According to PET-OMat-S (machine-learned potential), K4Ca4AsP3 (space group I4mm) has a unit cell volume of 774.9 Å³, a number of formula units Z of 2 and a volume per atom of 32.29 Å³.
At the r2SCAN+rVV10 level, AlBN2 (space group P-6m2) shows a unit cell volume (4 atoms) of 52.15 Å³ and a volume per atom of 13.04 Å³.
At the PBEsol level, ZrS2 (space group P42/nmc) shows a unit cell volume of 120.0 Å³ and a number of formula units Z of 2.
At the r2SCAN level, Ba5Zr3Ti2O15 (space group R-3m) shows a unit cell volume (hexagonal axes) of 1047 Å³ and a number of atoms in the cell of 75.
At the LAK level, ScTiO (space group P4/nmm) shows a unit cell volume (Z = 2) of 82.41 Å³.
At the HSE03+SOC level, Y2O2Se (space group I4/mmm) shows a unit cell volume (Z = 2) of 175.8 Å³.
According to r2SCAN, Rb2HfF6 (space group P-3m1) has a unit cell volume (Z = 1) of 154.1 Å³ and a volume per atom of 17.12 Å³.
At the PET-MAD-S 1.6 (machine-learned potential) level, ScNbGe (space group I4/mmm) shows a unit cell volume (Z = 4) of 229.0 Å³.